Computed values

Within a thermal average over PBEsol's bands (fitted to HSE06's, with spin-orbit coupling), chalcopyrite-type zinc germanium phosphide (carriers: holes) is found to have a valence-band conductivity effective mass based on HSE06 bands of 0.449 m₀. Within a thermal average over PBEsol's bands (fitted to HSE06's, with spin-orbit coupling), chalcopyrite MgSnP₂ (carriers: holes) is found to have a valence-band conductivity effective mass based on HSE06 bands of 0.656 m₀. O3 Sb1 Tl1 (R3̄, #148) was studied in a thermal average over PBEsol's bands (fitted to HSE06's), where its valence-band conductivity effective mass based on HSE06 bands equals 0.891 m₀. Within a thermal average over PBEsol's bands (fitted to HSE06's, with spin-orbit coupling), N2 Sr1 Ti1 (P4/nmm, #129) is found to have a valence-band conductivity effective mass based on HSE06 bands of 0.682 m₀.